Simulation summary

Hf₂ZrCu (#123) by r2SCAN -> cell volume V 78.71 Å³, number of atoms in the cell 4
Sr₃ZrSn₂O₉ (#164) by SevenNet-0 (machine-learned potential) -> cell volume V (15 atoms) 213.1 Å³
Li2AgAl (F-43m) by r2SCAN+SOC -> cell volume V 246.6 Å³, number of formula units Z 4
MgCdS₂ (#160) by PBEsol+D3(BJ) -> cell volume V (hexagonal axes, 12 atoms) 274.9 Å³
GeSb2Te4 (R3m) by rev-vdW-DF2 -> cell volume V (hexagonal axes) 654.3 Å³, number of formula units Z 3
Ca2ScTaO6 (Fm-3m) by rSCAN -> cell volume V (40 atoms) 511.6 Å³
SiP (silicon phosphide) (#186) by HSE06+D3(BJ) -> cell volume V 68.01 Å³, number of formula units Z 2
Sc₅IrNi₄ (#123) by r2SCAN+rVV10 -> cell volume V (10 atoms) 156.4 Å³, volume per atom 15.64 Å³